Calculated properties

VRuIr2 (P4/mmm)
functional: r2SCAN
reflectance trough wavelength: 630 nm
reflectance at the dip minimum: 65 %

1L SnS2 on a RuO2 (110) electrode
functional: r²SCAN+rVV10 with HSE06 band edges
remark: this method failed a lab check: a barrier's change between two contacts, against spectra
electron injection barrier: 0.641 eV
hole injection barrier: 1.822 eV

Y2GaAl2 (C2/m)
functional: r2SCAN
partial DOS of Y 4d states at EF per eV and Y atom: 0.82
partial DOS of Ga 4s states at EF per eV and Ga atom: 0.021
partial DOS of Ga 4p states at EF per eV and Ga atom: 0.23
partial DOS of Al 3p states at EF per eV and Al atom: 0.23

SrIn2SnO6 (R3)
functional: r2SCAN
V/N: 13.6 A^3/atom

Ba5VN5 (C2/m)
functional: r²SCAN+rVV10
bulk modulus: 32 GPa

ordered Mg0.8Zn0.2In (P-1), (001) face, 13.5 Å film
functional: r²SCAN+D3(BJ)-ATM
remark: doubtful
electronic DOS in a window of about ±0.2 eV centered on the Fermi energy: 0.368 states/eV per atom

CaPtGaSn (C2/m)
functional: r2SCAN
shortest Pt–Ga bond length: 2.60 Å
shortest Pt–Sn bond length: 2.77 Å
shortest Ca–Pt bond length: 3.00 Å

BiMgRh2O6 (R3)
functional: r2SCAN
net magnetization: 0.061 T
Fermi-level spin polarization: 28 %